## monoclinic Co₂GeAs (P2₁/c, monoclinic)
r²SCAN results
CIE L*: 74
CIELAB a*: 3
b* coordinate in CIELAB colour space: 5
C*_ab: 6

## Ca5Rh2Ag (I4/mcm)
r²SCAN results
CIE L*: 78
CIELAB a*: 1
b* coordinate in CIELAB colour space: 1
C*_ab: 1

## hexagonal Sr-Ca-Ga compound SrCa₂Ga₆ (P6/mmm, hexagonal)
r²SCAN results
CIE L*: 75
CIELAB a*: 3
b* coordinate in CIELAB colour space: 18
C*_ab: 18

## tetragonal Ni-Rh-Pt compound Ni₂RhPt (I4/mmm, tetragonal)
r²SCAN results
CIE L*: 88
CIELAB a*: 1
b* coordinate in CIELAB colour space: 2
C*_ab: 2

## trigonal Zr-Cu-Au-Ga compound Zr₂CuAuGa₂ (P3m1, trigonal)
r²SCAN results
CIE L*: 78
CIELAB a*: -1
b* coordinate in CIELAB colour space: 4
C*_ab: 4

## tetragonal Zn-Ga compound Zn₂Ga (I4/mmm, tetragonal)
r²SCAN results
CIE L*: 88
CIELAB a*: -1
b* coordinate in CIELAB colour space: -8
C*_ab: 8

## monoclinic In-Ga-Bi compound In₅Ga₄Bi₂ (C2/m, monoclinic)
r²SCAN results
CIE L*: 89
CIELAB a*: 0.00
b* coordinate in CIELAB colour space: -1
C*_ab: 1

## orthorhombic scandium rhodium phosphide (ScRhP) (Pnma, orthorhombic)
r²SCAN results
CIE L*: 73
CIELAB a*: 3
b* coordinate in CIELAB colour space: -2
C*_ab: 4

## tetragonal Cr-Mn-Ga compound Cr₂Mn₃Ga (P4/mmm, tetragonal)
r²SCAN results
CIE L*: 72
CIELAB a*: 4
b* coordinate in CIELAB colour space: 0.00
C*_ab: 4

## SrIrAl2 (R-3m)
r²SCAN results
CIE L*: 79
CIELAB a*: 0.00
b* coordinate in CIELAB colour space: 11
C*_ab: 11

## monoclinic PdGeSb (P2₁/c, monoclinic)
r²SCAN results
CIE L*: 82
CIELAB a*: 0.00
b* coordinate in CIELAB colour space: 0.00
C*_ab: 1

## orthorhombic Ca-Mg-Ni compound CaMg₆Ni₆ (Immm, orthorhombic)
r²SCAN results
CIE L*: 79
CIELAB a*: 7
b* coordinate in CIELAB colour space: 6
C*_ab: 9

## orthorhombic Ta-W compound TaW₂ (Fmmm, orthorhombic)
r²SCAN results
CIE L*: 79
CIELAB a*: 2
b* coordinate in CIELAB colour space: 3
C*_ab: 4

## monoclinic Sc-Ag-Zn compound Sc₂Ag₈Zn (C2/m, monoclinic)
r²SCAN results
CIE L*: 77
CIELAB a*: 1
b* coordinate in CIELAB colour space: 4
C*_ab: 4

## tetragonal Mg-Cu-Zn compound MgCu₄Zn₈ (I4/mmm, tetragonal)
r²SCAN results
CIE L*: 91
CIELAB a*: -1
b* coordinate in CIELAB colour space: 4
C*_ab: 4

## triclinic Pd-Pt-Cu compound Pd₂Pt₂Cu₅ (P-1, triclinic)
r²SCAN results
CIE L*: 83
CIELAB a*: 0.00
b* coordinate in CIELAB colour space: 4
C*_ab: 4